Simulation summary

PBE run on wurtzite silicon carbide finished: lowest optical phonon at the zone centre (negative if imaginary) = 257.1 cm⁻¹, mean electronic relative permittivity = 7.075, long-wavelength refractive index (mean over directions) = 2.660, birefringence (extraordinary less ordinary index) = 0.069 [experimental value: electronic permittivity = 6.84 (2H, along c), refractive index = 2.6686 (2H, at 500 nm); SiC (hexagonal (synthetic moissanite), P63mc): size of the birefringence = 0.043 (single crystal, at 589 nm)]